Computed values

Q: What does r2SCAN meta-GGA give for Al1 Fe1 V2 in #139?
A: The Fermi-level DOS projected onto V 3d orbitals (per eV per V atom) is 0.55, the Fermi-level DOS projected onto Fe 3d orbitals (per eV per Fe atom) is 0.96 and the Fermi-level DOS projected onto Al 3p orbitals (per eV per Al atom) is 0.17.

Task: estimate the r2SCAN+rVV10 result for 38.7Si3N4-61.3AlN glass (mol%) (remark: a learned potential made the glass; this method failed its lab check; its conductivities tend to be low).
Answer: vibrational thermal conductivity at 600 K in the Allen–Feldman model 1.84 W m-1 K-1

Task: estimate the DFT (PBEsol) result for InGa3As4 in Pmm2 (-1% biaxial strain in the (010) plane).
Answer: lowest zone-center optical phonon frequency (negative if imaginary) 50.86 cm-1

Q: What does HSE06 hybrid DFT give for Pd6 Sc1 Ti1 in #123 (+2% equibiaxial strain in (001)) (remark: doubtful)?
A: The density of states within about 0.2 eV of the Fermi energy is 0.198 states/eV per atom.

Q: What does r2SCAN meta-GGA give for C1 Ca1 F1 K1 O3 in #187?
A: The √⟨u_c²⟩ of O at 298 K is 0.157 Å, the √⟨u_⊥c²⟩ of O at 298 K is 0.098 Å, the √⟨u_c²⟩ of F at 298 K is 0.085 Å and the √⟨u_⊥c²⟩ of F at 298 K is 0.173 Å.

Q: What does DFT (PBEsol) give for Cr1 Cu1 Ga2 Rh4 in #123 (under 5 GPa)?
A: The density of states within about 0.4 eV of the Fermi energy is 0.649 states/eV per atom, the highest zone-center phonon frequency of the computed cell is 282.5 cm-1 and the maximum local spin moment is 2.291 μB.

Q: What does r2SCAN meta-GGA give for Co1 Ga1 Zr1 in #189?
A: The avg. Bader charge (Zr) is 1.50 e, the avg. Bader charge (Co) is -0.55 e and the avg. Bader charge (Ga) is -0.95 e.

Task: estimate the r2SCAN+rVV10 with HSE06 band edges result for Mn on Zn's site in AgZn2InTe4 in I-42m (in the growth that favours it most).
Answer: formation energy E_f of the defect with charge -1 for a Fermi level at the top of the valence band 1.94 eV

Q: What does DFT (PBEsol) give for V_{Cs}× in Cs1 H1 in #187 (36 atoms per supercell) (remark: doubtful)?
A: The net μ_spin per cell is 0.275 μB and the maximum local spin moment is 0.007 μB.

Q: What does r2SCAN meta-GGA give for K2NiF4-type Rb2MgF4 in #139?
A: The B/G is 2.06, the longitudinal sound velocity is 4.42 km/s, the shear sound velocity is 2.40 km/s, the mean sound speed is 2.67 km/s, the θD is 315 K and the κL,min is 0.80 W m-1 K-1.

Task: estimate the r2SCAN+U result for B1 Na3 O7 P1 V1 in #11.
Answer: average vanadium spin moment with its induced spin polarisation included 2 μB

Q: What does r2SCAN+rVV10 give for Cr(100) deposited on TiAlN2(001) [rock salt (100)]?
A: The work of separation is 4.86 J m-2, the d_min (film–substrate) is 2.05 Å and the contact potential across the interface is 2.17 eV.

Task: estimate the r2SCAN+D3(BJ)+SOC result for a 2D slab of Cd1 Cl1 I1 in #11 (thickness 1 layer).
Answer: cleaving energy 0.16 J m-2

Task: estimate the r2SCAN+rVV10 with HSE06 band edges result for Li on Mg's site in Mg2CdZn2Te5 in I-4m2 (in the growth that favours it most) (remark: further charges may be stable).
Answer: formation energy with the Fermi level at midgap 0.02 eV

Q: What does HSE06 + spin-orbit coupling give for holes in B12 Br1 H12 K3 in #166?
A: The thermoelectric power (TEP) at 600 K with doping of 1e+18 per cubic centimetre is 772 μV/K, the thermoelectric power (TEP) at 600 K with doping of 1e+19 per cubic centimetre is 573 μV/K, the thermoelectric power (TEP) at 600 K with doping of 1e+20 per cubic centimetre is 375 μV/K and the thermoelectric power (TEP) at 600 K with doping of 1e+21 per cubic centimetre is 175 μV/K.

Q: What does HSE06 hybrid DFT give for Ba2 Be1 P2 in #72?
A: The calculated minimum direct energy gap is 1.23 eV.

Task: estimate the r2SCAN+rVV10 result for I2 N2 Pb1 in #12.
Answer: electron effective mass m* 0.44 m₀

Task: estimate the r2SCAN+rVV10 result for LaCuO3(10-14) deposited on SrTiO3(110).
Answer: d_min (film–substrate) 1.92 Å and interfacial dipole shift 0.0685 eV

Task: estimate the r2SCAN+rVV10 with HSE06 band edges result for F_{Se} in Mo1 S1 Se1 in #164.
Answer: ε(+/0) − Ev 0.40 eV, Ec − ε(+/0) 0.89 eV, ε(0/−) − Ev 1.20 eV and Ec − ε(0/−) 0.10 eV

Q: What does r2SCAN meta-GGA give for Sr2AuAl in P21/m?
A: The volume-normalised absorption cross-section of a small spherical particle in water over 400–700 nm is 38 μm²/μm³ and the volume-normalised absorption cross-section of a small spherical particle in water over 700–1350 nm is 7.2 μm²/μm³.

Q: What does r2SCAN meta-GGA give for TiFeCo4 in F-43m (remark: doubtful)?
A: The V/N is 12.0 A^3/atom.

Q: What does Meep, on PBEsol give for H1 N1 V2 in #166 (gap: HSE06, wavelength: 365, period: 100, width: 30, height: 150)?
A: The WGP extinction ratio at λ = 365 nm is 34.1 dB and the transmittance of the wire-grid polarizer at 365 nm is 71 %.

Q: What does r2SCAN+rVV10 give for a neutral Te vacancy in CdBeTe2 in Pna21?
A: The ΔM_tot per vacancy is 0.00 μB.

Q: What does r2SCAN meta-GGA give for Ga1 O4 Rh1 in #14?
A: The 2p-projected electron count per O site in the occupied bands is 4.8 and the occupied O 2p band center relative to the Fermi level is -3.28 eV.